{"compound": "WCo2Ni", "space_group": "P4/mmm", "method": "DFT-r2SCAN", "resistivity times mean free path along worst axis [×10⁻¹⁶ Ω m²]": 25.3}
{"compound": "Nb2WMn", "space_group": "P4/mmm", "method": "DFT-r2SCAN", "resistivity times mean free path along worst axis [×10⁻¹⁶ Ω m²]": 11.5}